First-principles data

With diffusion Monte Carlo on cohesion (with LDA's fixed nodes), we obtain for magnesium metasilicate ilmenite a cohesive energy E_coh from diffusion quantum Monte Carlo of 5.93 eV per atom.